- hexagonal HfSc2B6 [#191]: optB86b-vdW electronic DOS in a window of about ±0.2 eV centered on the Fermi energy 0.229 states/eV per atom
- rhombohedral ZnInP [#166]: r²SCAN n(Zn 3d) per atom summed over filled states 10, centroid of the occupied Zn 3d PDOS (EF = 0) -7.94 eV, n(In 5s) per atom summed over filled states 1.4, centroid of the occupied In 5s PDOS (EF = 0) -4.64 eV, n(In 5p) per atom summed over filled states 1.5, n(P 3p) per atom summed over filled states 4.4
- In2Al2P3As [P3m1], neutral Al vacancy (next to 1 As and 3 P), 32-atom cell: GGA-PBEsol (remark: doubtful: the moment doesn't fit the electron count, so bands are partly filled on this k-mesh) net spin magnetic moment per cell 1.52 μ_B, maximum spin magnetic moment on a single atom 0.211 μ_B
- orthorhombic HfPdSi [#62]: r²SCAN size of the Pd NMR quadrupolar coupling CQ 32.8 MHz, highest-frequency Pd NQR line 9.63 MHz, electric field gradient (EFG) Vzz at silicon nuclei 2.00 ×10²¹ V/m², Si-site field-gradient asymmetry parameter 0.14
- YAg(110) on top of YTaO4(001): r2SCAN+rVV10 shortest nearest-neighbor distance across the interface 2.14 Å, interface dipole potential -0.205 eV
- SrCa3Te4 [Cmmm], electrons: HSE06 + SOC thermoelectric power at 900 K and a carrier density of 1e+18 cm⁻³ -622 uV/K, thermoelectric power at 900 K and a carrier density of 1e+19 cm⁻³ -424 uV/K, thermoelectric power at 900 K and a carrier density of 1e+20 cm⁻³ -232 uV/K, thermoelectric power at 900 K and a carrier density of 1e+21 cm⁻³ -81 uV/K
- orthorhombic YIrCu [#74]: r²SCAN DOS at the Fermi level (SOC included) 0.45 per eV per atom, cohesive energy including spin-orbit coupling 5.39 eV atom⁻¹
- trigonal Ba3Ga3NbSi2O14 [#150], n-type conduction: HSE06 + SOC thermoelectric power at 900 K and a carrier density of 1e+18 cm⁻³ -731 uV/K, thermoelectric power at 900 K and a carrier density of 1e+19 cm⁻³ -533 uV/K, thermoelectric power at 900 K and a carrier density of 1e+20 cm⁻³ -335 uV/K, thermoelectric power at 900 K and a carrier density of 1e+21 cm⁻³ -143 uV/K
- tetragonal Ga5As4Sb [#82], (100) surface plane, 18.2 Å film: HSE E_vac − E_CBM 3.34 eV
- KClO3 [P-4m2]: DD-RSH-CAM calculated energy by which the lowest direct gap exceeds the band gap with the DD-RSH-CAM functional 0.04 eV
- MgGa2GeN4 [Pmn21]: an independent-particle absorption spectrum (r2SCAN, shifted to G0W0's gap) E(α = 1 μm⁻¹) 4.04 eV, calculated offset of the absorption edge above Eg 0.04 eV, birefringence Δn at 589 nm 0.017, real refractive index (589 nm) 2.18
- trigonal ZnTiN2 [#156]: HSE calculated bandgap 2.15 eV